compound	symmetry	system	method	remark	result	measured
In3GaAs4	P3m1	-	DFT (PBEsol)	-	lowest ω_opt(Γ) (< 0 if imaginary) 35.12 cm-1; κ_l,avg (300 K) 13.46 W/m·K; lattice thermal conductivity perpendicular to the c axis at 300 K 13.67 W/m·K; c-axis phonon thermal conductivity κ_ph at T = 300 K 13.02 W/m·K; mean κ_lat of the monoisotopic crystal at T = 300 K 13.50 W/m·K	Ga0.25In0.75As (alloy, F-43m): thermal conductivity 0.08 W/(cm K) (polycrystal, 300 K)
TiNbSe₄	P2/m	-	r2SCAN+D3(BJ)	-	lowest ω_opt(Γ) (< 0 if imaginary) 106.4 cm-1	-
MgSnF₆	C2/m	-	DFT (PBEsol)	-	lowest ω_opt(Γ) (< 0 if imaginary) -32.47 cm-1; average high-frequency dielectric constant 2.040; polarization-averaged long-wavelength refractive index 1.428	-
CsKH₂	R3m	-	DFT (PBEsol)	-	lowest ω_opt(Γ) (< 0 if imaginary) 56.90 cm-1; average high-frequency dielectric constant 3.174; polarization-averaged long-wavelength refractive index 1.782; Δn (n_e − n_o) 0.033	-
HgCd₅S₄Te₂	R3	-	PET-MAD-S 1.6+D3(BJ) (machine-learned potential)	-	lowest ω_opt(Γ) (< 0 if imaginary) 29.18 cm-1	-
Mo2PtRh	P4/mmm	-	PET-MAD-S 1.6 (machine-learned potential)	-	lowest ω_opt(Γ) (< 0 if imaginary) 120.0 cm-1	-
beta-Bi₂Ti₄O₁₁	-	under biaxial strain of +1% in the (001) plane	DFT (PBEsol)	-	lowest ω_opt(Γ) (< 0 if imaginary) -36.15 cm-1	-
CdI2-type SiS₂	-	+2.25% axial strain along [112̄0] at fixed cross-section	r2SCAN+D3(BJ)	-	lowest ω_opt(Γ) (< 0 if imaginary) 236.0 cm-1	-
ScZrV2As2	I4mm	-	DFT (PBEsol)	-	lowest ω_opt(Γ) (< 0 if imaginary) 136.2 cm-1	-
TaNbAsSb	Pmm2	-	hybrid DFT (HSE06)	-	lowest ω_opt(Γ) (< 0 if imaginary) 56.61 cm-1	-
AgGaSeTe	Cc	under an applied pressure of 3 GPa	hybrid DFT (HSE06)	-	lowest ω_opt(Γ) (< 0 if imaginary) 24.10 cm-1	-
WMo₃Se₈	P6̄m2	+1.5% axial strain along [112̄0] at fixed cross-section	GFN1-xTB (tight binding)	doubtful: it relaxed to a cell whose proportions differ from the given one's by over 8%	lowest ω_opt(Γ) (< 0 if imaginary) 10.95 cm-1	-
Sc₂FeRuIn₂	Amm2	+3.6% axial strain along [100] at fixed cross-section	DFT (r2SCAN)	-	lowest ω_opt(Γ) (< 0 if imaginary) 103.5 cm-1	-
Cd₅Se₃Te₂	R3m	+0.75% [0001] uniaxial strain	DFT (r2SCAN)	-	lowest ω_opt(Γ) (< 0 if imaginary) 21.36 cm-1	-
Sn2SiS3Se3	P3m1	on the lattice of Sn2GeS3Se3	HSE06+D3(BJ)	-	lowest ω_opt(Γ) (< 0 if imaginary) 24.26 cm-1	-
Hf2GaP	P63/mmc	-	hybrid DFT (HSE06)	-	lowest ω_opt(Γ) (< 0 if imaginary) 63.06 cm-1	-
ScGe	Cmcm	under biaxial strain of +0.8% in the (001) plane	hybrid DFT (HSE06)	-	lowest ω_opt(Γ) (< 0 if imaginary) 113.0 cm-1	-
Y₃PtNi₂	P4/mmm	-	MACE-MPA-0 (machine-learned potential)	-	lowest ω_opt(Γ) (< 0 if imaginary) 47.71 cm-1	-
CsCdBiCl6	P312	-	PET-OMAD-S (machine-learned potential)	-	lowest ω_opt(Γ) (< 0 if imaginary) 28.41 cm-1	-
RbAlIn2Cl6	R3	-	hybrid DFT (HSE06)	-	lowest ω_opt(Γ) (< 0 if imaginary) 24.37 cm-1	-
ZnTl₂SiSe₄	I4̄2m	-	SOGGA11	doubtful: it relaxed to a cell whose proportions differ from the given one's by over 8%	lowest ω_opt(Γ) (< 0 if imaginary) -76.19 cm-1	-
Rb2H2Te	C2/c	+1.6% biaxial strain in the (100) plane	DFT (r2SCAN)	-	lowest ω_opt(Γ) (< 0 if imaginary) -70.99 cm-1; average high-frequency dielectric constant 3.260; polarization-averaged long-wavelength refractive index 1.806	-
Cd₂Mg₂SSe₃	P3m1	-	DFT (r2SCAN)	-	lowest ω_opt(Γ) (< 0 if imaginary) 31.52 cm-1	-
BaZnIn₃	I4̄m2	-	DFT (PBEsol)	-	lowest ω_opt(Γ) (< 0 if imaginary) 22.36 cm-1	-
L12 TiPd₃	-	+1.5% [111] uniaxial strain	CHGNet 0.3.0 (machine-learned potential)	-	lowest ω_opt(Γ) (< 0 if imaginary) 72.05 cm-1	-
LiSrBi	P6₃/mmc	-	DFT (PBEsol)	-	lowest ω_opt(Γ) (< 0 if imaginary) 56.15 cm-1; photon energy at which the absorption coefficient reaches 10 μm⁻¹ 1.683 eV; spectral reflectance at 589 nm 53.05 %; refractive index at 589 nm 5.421; Im(ñ) at 589 nm 2.225; refractive index at 193 nm 0.753	-
AcKSe₂	R3̄m	-	DFT (PBEsol)	-	lowest ω_opt(Γ) (< 0 if imaginary) 84.94 cm-1; average high-frequency dielectric constant 5.100; polarization-averaged long-wavelength refractive index 2.258; Δn (n_e − n_o) -0.292	-
Ta₂WSiC₄	P3m1	-	DFT (r2SCAN)	-	lowest ω_opt(Γ) (< 0 if imaginary) 59.57 cm-1	-
PbZn₂HgSe₂Te₂	Cm	-	DFT (r2SCAN)	-	lowest ω_opt(Γ) (< 0 if imaginary) 21.46 cm-1; average high-frequency dielectric constant 8.894; polarization-averaged long-wavelength refractive index 2.982	-
1T-HfS₂	P3̄m1	under biaxial strain of +0.5% in the (0001) plane	PET-OMat-S+D3(BJ) (machine-learned potential)	-	lowest ω_opt(Γ) (< 0 if imaginary) 142.2 cm-1	-
ScZrPSe	R3m	-	PET-MAD-S 1.6 (machine-learned potential)	-	lowest ω_opt(Γ) (< 0 if imaginary) 148.4 cm-1	-
TaPd₂Cu	I4/mmm	-	DFT (PBEsol)	-	lowest ω_opt(Γ) (< 0 if imaginary) 142.6 cm-1; e-ph resistivity at 300 K (I ∥ ab) 25.65 μΩ cm; c-axis ρ_e-ph at 300 K 40.50 μΩ cm; λ_ep 0.224; electron MFP at 300 K 9.420 nm	-